Compound, Symmetry, Theory, Lowest optical phonon at the zone centre (negative if imaginary) [cm⁻¹]
GaAl4AsSb4, R3m, r2SCAN, 39.64
MgSc2ZrO, P4/mmm, MACE-MPA-0 (machine-learned potential), 150.8